rev-vdW-DF2 run on SnBr₂F₂ (No. 123) finished: volume of the unit cell = 150.9 Å³, number of atoms in the cell = 5
r2SCAN run on LiSi₂As₃ (No. 36) finished: volume of the unit cell (Z = 4) = 520.1 Å³, volume per atom = 21.67 Å³
WC run on LiMgPtSn (F-43m) finished: volume of the unit cell (16 atoms) = 267.5 Å³
r2SCAN run on Ca₂Cd₁₅Al₂Si₆O₃₂ (No. 2) finished: volume of the unit cell (57 atoms) = 783.8 Å³, volume per atom = 13.75 Å³
PET-OMat-S (machine-learned potential) run on Mn-Fe-Ni compound Mn₂FeNi₉ (No. 164) finished: volume of the unit cell = 134.3 Å³, number of atoms in the cell = 12, volume per atom = 11.19 Å³
optB88-vdW run on molybdic anhydride-II finished: volume of the unit cell (8 atoms) = 101.9 Å³
PBEsol run on Ni₄SiGe (No. 187) finished: volume of the unit cell = 66.21 Å³, number of formula units Z = 1
r²SCAN+rVV10 run on silver zinc gallium selenide (AgZnGaSe₃) (No. 122) finished: volume of the unit cell = 1140 Å³, number of atoms in the cell = 48, volume per atom = 23.76 Å³